{"compound": "ZnAlSbTe", "space_group": "#160", "method": "r2SCAN", "volume of the unit cell (hexagonal axes) [Å³]": 348.6, "number of atoms in the cell": 12}